MgSbO₂Br (#11), 121Sb Mössbauer spectroscopy by r2SCAN+rVV10 -> chemical isomer shift of antimony with respect to InSb -5.88 mm/s, quadrupolar coupling constant at the Sb nucleus 12.70 mm/s, EFG tensor eigenvalue Vzz for Sb -29.0 ×10²¹ V/m², η of the EFG at Sb 0.21